Calculated properties

barium yttrium zinc oxide BaY2ZnO5 in No. 62 / HSE / K_HSE06 136 GPa / shear modulus calculated with the HSE06 hybrid functional 68 GPa / HSE06 Young's modulus 175 GPa